DFT results

Within r2SCAN+rVV10, (C2H8N)2(Br2)Br2 (space group P-1) is found to have a unit cell volume (Z = 1) of 301.6 Å³.
CeFeSi (space group P4/nmm) was studied in DFT-PBE, where its unit cell volume equals 109.2 Å³ and its number of formula units Z equals 2.
Cu2CdGeTe3Se (space group Cm) was studied in r2SCAN+rVV10, where its unit cell volume equals 428.0 Å³, its number of atoms in the cell equals 16 and its volume per atom equals 26.75 Å³.
Y3Mo2N6 (space group I4/mmm) was studied in DFT-r2SCAN, where its unit cell volume equals 287.8 Å³ and its number of atoms in the cell equals 22.
In2GeTe4 (space group P-3m1) was studied in r2SCAN+rVV10, where its unit cell volume (Z = 1) equals 241.1 Å³.
Within PET-OMat-S (machine-learned potential), Rb2PdCdHgCl8 (space group Cm) is found to have a unit cell volume of 796.8 Å³ and a number of formula units Z of 2.
Within DFT-PBEsol, HfCrRuAl (space group F-43m) is found to have a unit cell volume of 241.4 Å³ and a number of atoms in the cell of 16.
SnSi5C2 (space group Cm) was studied in RPBE, where its unit cell volume equals 270.7 Å³, its number of atoms in the cell equals 16 and its volume per atom equals 16.92 Å³.
Within DFT-r2SCAN, Ba5GeN2 (space group Pbam) is found to have a unit cell volume of 1055 Å³ and a number of formula units Z of 4.
LiWOF4 (space group P4/n) was studied in r2SCAN+U, where its unit cell volume equals 178.2 Å³ and its number of atoms in the cell equals 14.
B1 scandium arsenide was studied in DFT-PBEsol, where its unit cell volume (Z = 4) equals 159.5 Å³.
MgIn2Se2S2 (space group R-3m) was studied in DFT-r2SCAN, where its unit cell volume (hexagonal axes, Z = 3) equals 552.7 Å³ and its volume per atom equals 26.32 Å³.
Within MACE-MPA-0 (machine-learned potential), ScInS2 (space group P6_3/mmc) is found to have a unit cell volume (Z = 2) of 183.3 Å³.
Within DFT-r2SCAN, NaLa7Bi7IO32 (space group P2) is found to have a unit cell volume of 707.0 Å³ and a number of formula units Z of 1.
Within DFT-r2SCAN, LaMn3AlN4 (space group Pmm2) is found to have a unit cell volume of 833.8 Å³ and a number of formula units Z of 8.
Within r2SCAN+rVV10, Cs2SnICl3 (space group I4mm) is found to have a unit cell volume of 556.6 Å³ and a number of formula units Z of 2.
L12 AuAg3 (space group Pm-3m) was studied in MACE-MPA-0 (machine-learned potential), where its unit cell volume equals 71.85 Å³ and its number of formula units Z equals 1.
Th4Ir5Pd3 (space group Pmmm) was studied in DFT-r2SCAN, where its unit cell volume equals 242.9 Å³ and its number of formula units Z equals 1.
ScMo2B4 (space group Immm) was studied in optB88-vdW, where its unit cell volume (Z = 2) equals 141.1 Å³.
ZrRhPtAu (space group Pmmm) was studied in DFT-HSE06, where its unit cell volume equals 64.92 Å³, its number of formula units Z equals 1 and its volume per atom equals 16.23 Å³.
lithium perchlorate (space group Cmcm) was studied in r2SCAN+rVV10, where its unit cell volume equals 263.3 Å³ and its number of formula units Z equals 4.
wurtzite CdS (space group P63mc) was studied in optB88-vdW, where its unit cell volume (4 atoms) equals 104.1 Å³.
τ-Ni21B6Sb2 was studied in DFT-r2SCAN, where its unit cell volume (116 atoms) equals 1155 Å³ and its volume per atom equals 9.960 Å³.
CsCl-type PdIn was studied in rSCAN, where its unit cell volume equals 35.01 Å³, its number of atoms in the cell equals 2 and its volume per atom equals 17.51 Å³.